Computed values

| Crystal | Space group | Theory | Electronic permittivity with the gap widened to HSE06's | Static permittivity with the gap widened to HSE06's |
|---|---|---|---|---|
| MoSe2 | R3m | PBEsol, with the gap widened to HSE06's | 13.2 | 13.7 |
| SiSe2 | P42/nmc | PBEsol, with the gap widened to HSE06's | 5.8 | 8.2 |
| B3 BeTe | - | PBEsol, with the gap widened to HSE06's | 6.9 | 7.7 |